{"compound": "LiC2O4(BF4)", "space_group": "Cm", "method": "r2SCAN", "volume of the unit cell [Å³]": 303.4, "number of atoms in the cell": 24}
{"compound": "AlY6Li", "space_group": "P-6m2", "method": "PET-MAD-S 1.6 (machine-learned potential)", "unit cell volume [Å³]": 222.4, "number of formula units Z": 1}
{"compound": "K2Pb3(CO3)3F2", "space_group": "P63/mmc", "method": "r2SCAN+rVV10", "unit cell volume (Z = 2) [Å³]": 553.7}
{"compound": "Y2CuAl3", "space_group": "R-3m", "method": "r2SCAN", "unit-cell volume (hexagonal axes) [Å³]": 346.7, "number of atoms in the cell": 18, "volume per atom [Å³]": 19.26}
{"compound": "Rb2MnI6", "space_group": "Fm-3m", "method": "r2SCAN", "unit cell volume (Z = 4) [Å³]": 1461}
{"compound": "Ba2CeCdS5", "space_group": "Cmc21", "method": "r2SCAN+rVV10", "unit cell volume [Å³]": 961.9, "number of formula units Z": 4}
{"compound": "NbWCr2N2", "space_group": "P4/nmm", "method": "PBEsol", "cell volume V [Å³]": 128.8, "number of atoms in the cell": 12}
{"compound": "WSiC2", "space_group": "P63mc", "method": "LDA", "cell volume V (Z = 2) [Å³]": 90.43, "volume per atom [Å³]": 11.30}
{"compound": "Na2CdI4", "space_group": "Cmmm", "method": "MACE-MPA-0 (machine-learned potential)", "volume of the unit cell (14 atoms) [Å³]": 539.3}
{"compound": "Nb5Ir4Pd", "space_group": "P4/mmm", "method": "optPBE-vdW", "cell volume (10 atoms) [Å³]": 162.8, "volume per atom [Å³]": 16.28}
{"compound": "CsCl-type NiMn", "method": "MEAM (force field)", "conventional cell volume (Z = 1) [Å³]": 23.36, "volume per atom [Å³]": 11.68}
{"compound": "Cs2Pb2O3", "space_group": "I213", "method": "r2SCAN+rVV10", "volume of the unit cell (Z = 4) [Å³]": 729.7}
{"compound": "UNiZn", "space_group": "P-62m", "method": "r2SCAN", "unit cell volume [Å³]": 152.0, "number of atoms in the cell": 9}
{"compound": "HfTi3Si2Ge2", "space_group": "Pmmm", "method": "r2SCAN", "unit-cell volume [Å³]": 128.3, "number of atoms in the cell": 8}
{"compound": "Ru3Ge", "space_group": "P63/mmc", "method": "LAK", "unit cell volume [Å³]": 114.8, "number of formula units Z": 2}
{"compound": "Pb2MgMoO6", "space_group": "I4/m", "method": "r2SCAN+rVV10", "volume of the conventional unit cell [Å³]": 248.9, "number of formula units Z": 2, "volume per atom [Å³]": 12.44}